We ran PBEsol on Cd substituting for Co in Co2FeAl (space group Fm-3m) (1 in 16) and found that its cell length a is 5.678 Å, its average of the 8 shortest interatomic distances from the doping site is 2.560 Å and its per-atom volume change ΔV/V0 is 2.761 %.
When ferroelectric TaLiO3 (uniaxial [0001] strain of -3%) is calculated with r2SCAN, the cell length a is 5.183 Å, the cell parameter along the c axis is 13.39 Å, the density is 7.546 g/cm^3, the mean nearest-neighbour distance is 1.938 Å, the shortest Ta nearest-neighbour distance is 1.913 Å and the longest center-to-vertex distance in the Ta coordination polyhedron is 2.053 Å. As measured, unstrained TaLiO3 (R3c) has a density of 7.43 g/cm³. As measured, unstrained TaLiO3 (rhombohedral R3c) has a = 5.154, c = 13.784 Å.
We ran r2SCAN on chalcopyrite MgSiP2 (space group I-42d, no. 122) (uniaxial [110] strain of -1%) and found that its cell length a is 5.694 Å, its cell parameter along the c axis is 10.27 Å, its density is 2.282 g/cm^3, its mean nearest-neighbour distance is 2.322 Å, its shortest Mg nearest-neighbour distance is 2.535 Å and its longest center-to-vertex distance in the Mg coordination polyhedron is 2.542 Å. Measurements on unstrained MgSiP2 (chalcopyrite, I-42d) find a = 5.718 Å (298 K) and a density of 2.296 g/cm³ (X-ray).
When Cr2B (space group I4/mcm) (at 3 GPa) is calculated with r2SCAN, the cell length a is 5.093 Å, the cell parameter along the c axis is 4.231 Å, the density is 6.949 g/cm^3, the mean nearest-neighbour distance is 2.155 Å, the shortest B nearest-neighbour distance is 2.116 Å and the longest center-to-vertex distance in the B coordination polyhedron is 2.175 Å. When Cr2B (CuAl2 type, I4/mcm) at ambient pressure is measured, a = 5.18, c = 4.32 Å and the density is 6.53 g/cm³ (theoretical (X-ray) density).
When TaB2 (space group I41/amd, no. 141) is calculated with r2SCAN, the cell length a is 3.191 Å, the cell parameter along the c axis is 10.73 Å, the density is 12.32 g/cm^3 and the mean nearest-neighbour distance is 1.988 Å. When TaB2 (hexagonal, P6/mmm) is measured, the density is 12620 kg/m³.
When Ba2CuO3 (space group Immm) (-2.4% biaxial strain in the (001) plane) is calculated with r2SCAN, the cell length a is 3.706 Å, the cell parameter along the b axis is 4.018 Å, the cell parameter along the c axis is 13.33 Å, the density is 6.464 g/cm^3, the mean nearest-neighbour distance is 2.201 Å and the shortest Cu nearest-neighbour distance is 1.944 Å.
We ran LAK on Au2Lu (space group I4/mmm, no. 139) and found that its cell length a is 3.718 Å and its cell parameter along the c axis is 9.115 Å. As measured, Au2Lu (I4/mmm) has a = 3.623, c = 8.875 Å (MoSi2 type).
When PtCoLa2Ge4 (space group Amm2, no. 38) is calculated with PBEsol, the cell length a is 4.307 Å, the cell parameter along the b axis is 4.298 Å, the cell parameter along the c axis is 16.96 Å, the density is 8.701 g/cm^3, the mean nearest-neighbour distance is 2.581 Å and the smallest interatomic separation is 2.297 Å.